Simulation summary

| Crystal | Symmetry | Method | Result |
|---|---|---|---|
| Ti<sub>8</sub>O<sub>13</sub> | R-3 | GW (G0W0@r2SCAN) | Z<sub>VBM</sub> 0.59; quasiparticle weight at the conduction band minimum 0.61 |
| TiNbO4 | I41md | GW (G0W0@r2SCAN) | Z<sub>VBM</sub> 0.63; quasiparticle weight at the conduction band minimum 0.68 |
| In<sub>3</sub>CuAs<sub>2</sub>Te<sub>2</sub> | P-4m2 | GW (G0W0@HSE06) | Z<sub>VBM</sub> 0.74; quasiparticle weight at the conduction band minimum 0.76 |
| ordered Hf<sub>0.875</sub>Ti<sub>0.125</sub>O<sub>2</sub> | P1 | GW (G0W0@r2SCAN) | Z<sub>VBM</sub> 0.77; quasiparticle weight at the conduction band minimum 0.74; computed band gap including spin-orbit coupling 5.12 eV |